- LiGa(PO$_4$)F (P$\bar{1}$): r²SCAN shifted to the HSE06 gap n$_∞$ 1.61, clamped-ion dielectric permittivity ε(∞) 2.59, index of refraction at 589 nm 1.62, Δn (long-wavelength limit) 0.026, double refraction for 589 nm light 0.027, ν$_d$ 83
- C8H15N3S (P-1): r²SCAN+rVV10 shifted to the HSE06 gap n$_∞$ 1.75, clamped-ion dielectric permittivity ε(∞) 3.07, index of refraction at 589 nm 1.79, Δn (long-wavelength limit) 0.316, double refraction for 589 nm light 0.373, ν$_d$ 23
- Tl3Pm2AcTe6 (C2/m): r²SCAN+rVV10 shifted to the HSE06 gap n$_∞$ 2.93, clamped-ion dielectric permittivity ε(∞) 8.60, index of refraction at 589 nm 3.40, Δn (long-wavelength limit) 0.020, double refraction for 589 nm light 0.021, direct absorption onset at α = 1 μm⁻¹ 2.29 eV
- KCaBiF$_6$ (P$\bar{6}$): r²SCAN shifted to the HSE06 gap + spin-orbit coupling n$_∞$ 1.67, clamped-ion dielectric permittivity ε(∞) 2.81, index of refraction at 589 nm 1.70, Δn (long-wavelength limit) 0.016, double refraction for 589 nm light 0.016, ν$_d$ 41
- CaBiVO$_5$ (P$\bar{1}$): r²SCAN shifted to the HSE06 gap n$_∞$ 2.09, clamped-ion dielectric permittivity ε(∞) 4.36, index of refraction at 589 nm 2.16, Δn (long-wavelength limit) 0.067, double refraction for 589 nm light 0.077, ν$_d$ 22
- C8H6MoO3 (P21/c): r²SCAN+rVV10 shifted to the HSE06 gap n$_∞$ 1.91, clamped-ion dielectric permittivity ε(∞) 3.65, index of refraction at 589 nm 1.97, Δn (long-wavelength limit) 0.096, double refraction for 589 nm light 0.117, ν$_d$ 20
- C$_{13}$H$_{24}$OS$_2$ (P2$_1$): r²SCAN+rVV10 shifted to the HSE06 gap n$_∞$ 1.68, clamped-ion dielectric permittivity ε(∞) 2.84, index of refraction at 589 nm 1.70, Δn (long-wavelength limit) 0.027, double refraction for 589 nm light 0.030, ν$_d$ 51
- WTeBr9 (P21/m): r²SCAN+U+rVV10 shifted to the HSE06 gap n$_∞$ 2.47, clamped-ion dielectric permittivity ε(∞) 6.12, index of refraction at 589 nm 2.60, Δn (long-wavelength limit) 0.115, double refraction for 589 nm light 0.270, direct absorption onset at α = 1 μm⁻¹ 1.20 eV
- ZrVSi$_2$O$_7$ (C2): r²SCAN+U shifted to the HSE06 gap n$_∞$ 1.82, clamped-ion dielectric permittivity ε(∞) 3.31, index of refraction at 589 nm 1.86, Δn (long-wavelength limit) 0.069, double refraction for 589 nm light 0.095, ν$_d$ 23
- RbCaZnF6 (Imma): r²SCAN shifted to the HSE06 gap n$_∞$ 1.79, clamped-ion dielectric permittivity ε(∞) 3.21, index of refraction at 589 nm 2.20, Δn (long-wavelength limit) 0.562, double refraction for 589 nm light 1.089, direct absorption onset at α = 1 μm⁻¹ 1.90 eV
- AgCd$_2$AlSe$_4$ (I$\bar{4}$2m): r²SCAN+rVV10 shifted to the HSE06 gap n$_∞$ 2.45, clamped-ion dielectric permittivity ε(∞) 6.02, index of refraction at 589 nm 2.74, Δn (long-wavelength limit) 0.024, double refraction for 589 nm light 0.070, direct absorption onset at α = 1 μm⁻¹ 1.99 eV
- C$_{22}$H$_{12}$N$_2$O$_2$S (P$\bar{1}$): r²SCAN+rVV10 shifted to the HSE06 gap n$_∞$ 2.16, clamped-ion dielectric permittivity ε(∞) 4.65, index of refraction at 589 nm 2.93, Δn (long-wavelength limit) 0.777, double refraction for 589 nm light 1.834, direct absorption onset at α = 1 μm⁻¹ 1.60 eV
- C$_{16}$H$_{13}$BN$_2$ (P2$_1$): r²SCAN+rVV10 shifted to the HSE06 gap n$_∞$ 1.93, clamped-ion dielectric permittivity ε(∞) 3.72, index of refraction at 589 nm 2.04, Δn (long-wavelength limit) 0.364, double refraction for 589 nm light 0.445, ν$_d$ 9.8
- Li$_2$TlPuO$_6$ (R3): r²SCAN shifted to the HSE06 gap n$_∞$ 2.40, clamped-ion dielectric permittivity ε(∞) 5.78, index of refraction at 589 nm 2.62, Δn (long-wavelength limit) 0.015, double refraction for 589 nm light 0.015, direct absorption onset at α = 1 μm⁻¹ 2.64 eV
- Ba$_2$ZnHfTe$_5$ (Cmc2$_1$): r²SCAN+rVV10 shifted to the HSE06 gap n$_∞$ 2.94, clamped-ion dielectric permittivity ε(∞) 8.64, index of refraction at 589 nm 3.47, Δn (long-wavelength limit) 0.250, double refraction for 589 nm light 0.333, direct absorption onset at α = 1 μm⁻¹ 1.10 eV
- Sr$_4$BiO(PO$_4$)$_3$ (P2$_1$/m): r²SCAN shifted to the HSE06 gap + spin-orbit coupling n$_∞$ 1.76, clamped-ion dielectric permittivity ε(∞) 3.09, index of refraction at 589 nm 1.78, Δn (long-wavelength limit) 0.037, double refraction for 589 nm light 0.040, ν$_d$ 42
- Rb$_2$ZnGeSe$_4$ (I$\bar{4}$2m): r²SCAN+rVV10 shifted to the HSE06 gap n$_∞$ 2.27, clamped-ion dielectric permittivity ε(∞) 5.16, index of refraction at 589 nm 2.40, Δn (long-wavelength limit) 0.213, double refraction for 589 nm light 0.248, ν$_d$ 12
- Bi$_3$AsTe$_3$ (P2$_1$/m): r²SCAN+rVV10 shifted to the HSE06 gap n$_∞$ 6.75, clamped-ion dielectric permittivity ε(∞) 45.5, index of refraction at 589 nm 3.56, Δn (long-wavelength limit) 1.518, double refraction for 589 nm light 1.583, direct absorption onset at α = 1 μm⁻¹ 0.64 eV
- SrMgZn$_2$O$_4$ (I$\bar{4}$2m): r²SCAN shifted to the HSE06 gap n$_∞$ 1.90, clamped-ion dielectric permittivity ε(∞) 3.62, index of refraction at 589 nm 1.96, Δn (long-wavelength limit) 0.077, double refraction for 589 nm light 0.081, ν$_d$ 22
- NaLi$_2$Bi$_3$S$_6$ (C2/m): r²SCAN shifted to the HSE06 gap n$_∞$ 2.97, clamped-ion dielectric permittivity ε(∞) 8.84, index of refraction at 589 nm 3.36, Δn (long-wavelength limit) 0.173, double refraction for 589 nm light 0.221, direct absorption onset at α = 1 μm⁻¹ 2.49 eV
- C17H14O3 (Cmc21): r²SCAN+rVV10 shifted to the HSE06 gap n$_∞$ 1.84, clamped-ion dielectric permittivity ε(∞) 3.39, index of refraction at 589 nm 1.91, Δn (long-wavelength limit) 0.430, double refraction for 589 nm light 0.526, ν$_d$ 15
- TlGeICl$_2$ (Cm): r²SCAN+rVV10 shifted to the HSE06 gap n$_∞$ 2.52, clamped-ion dielectric permittivity ε(∞) 6.33, index of refraction at 589 nm 2.80, Δn (long-wavelength limit) 0.731, double refraction for 589 nm light 0.986, direct absorption onset at α = 1 μm⁻¹ 1.17 eV
- Fr2NaBiI6 (Fm-3m, no. 225): r²SCAN+rVV10 shifted to the HSE06 gap n$_∞$ 2.11, clamped-ion dielectric permittivity ε(∞) 4.47, index of refraction at 589 nm 2.26, ν$_d$ 9.4, direct absorption onset at α = 1 μm⁻¹ 3.28 eV, calculated E$_{onset}$ − E$_g$ 0.28 eV
- RbZnPO$_4$ (P2$_1$): r²SCAN shifted to the HSE06 gap n$_∞$ 1.58, clamped-ion dielectric permittivity ε(∞) 2.50, index of refraction at 589 nm 1.59, Δn (long-wavelength limit) 0.005, double refraction for 589 nm light 0.006, ν$_d$ 71
- K$_4$ICl$_3$ (Cmmm): r²SCAN+rVV10 shifted to the HSE06 gap n$_∞$ 1.60, clamped-ion dielectric permittivity ε(∞) 2.57, index of refraction at 589 nm 1.63, Δn (long-wavelength limit) 0.003, double refraction for 589 nm light 0.003, ν$_d$ 39
- K$_5$Pb$_2$F$_{13}$ (C2/m): r²SCAN shifted to the HSE06 gap n$_∞$ 1.47, clamped-ion dielectric permittivity ε(∞) 2.16, index of refraction at 589 nm 1.48, Δn (long-wavelength limit) 0.008, double refraction for 589 nm light 0.008, ν$_d$ 47
- CaPtGeO$_6$ (P$\bar{3}$1c): r²SCAN shifted to the HSE06 gap n$_∞$ 3.73, clamped-ion dielectric permittivity ε(∞) 13.9, index of refraction at 589 nm 1.42, Δn (long-wavelength limit) 1.381, double refraction for 589 nm light 0.717, direct absorption onset at α = 1 μm⁻¹ 0.77 eV
- In6Sn8S19 (P1): r²SCAN shifted to the HSE06 gap n$_∞$ 3.09, clamped-ion dielectric permittivity ε(∞) 9.56, index of refraction at 589 nm 3.56, Δn (long-wavelength limit) 0.053, double refraction for 589 nm light 0.251, direct absorption onset at α = 1 μm⁻¹ 1.38 eV
- Fe$_2$VSe$_4$ (Cm): r²SCAN shifted to the HSE06 gap n$_∞$ 4.58, clamped-ion dielectric permittivity ε(∞) 20.9, index of refraction at 589 nm 3.42, Δn (long-wavelength limit) 0.718, double refraction for 589 nm light 0.433, direct absorption onset at α = 1 μm⁻¹ 0.78 eV
- AgAlP2S6 (Fdd2): r²SCAN shifted to the HSE06 gap n$_∞$ 2.32, clamped-ion dielectric permittivity ε(∞) 5.40, index of refraction at 589 nm 2.43, Δn (long-wavelength limit) 0.198, double refraction for 589 nm light 0.235, ν$_d$ 17
- LaP$_5$ (P2$_1$/m): r²SCAN shifted to the HSE06 gap n$_∞$ 3.25, clamped-ion dielectric permittivity ε(∞) 10.6, index of refraction at 589 nm 3.81, Δn (long-wavelength limit) 0.189, double refraction for 589 nm light 0.066, direct absorption onset at α = 1 μm⁻¹ 1.38 eV
- Ca$_5$Si$_2$N$_6$ (C2/c): r²SCAN shifted to the HSE06 gap n$_∞$ 2.15, clamped-ion dielectric permittivity ε(∞) 4.61, index of refraction at 589 nm 2.23, Δn (long-wavelength limit) 0.042, double refraction for 589 nm light 0.064, ν$_d$ 19